Simulation summary

crystal & space group & system & method & remark & specific surface energy [J m-2] \\
\hline
Zr3NbCu2 & P4/mmm & (110) surface, 9.3 Å film & HSE12s & doubtful: it includes the strain energy of another functional's geometry & 1.73 \\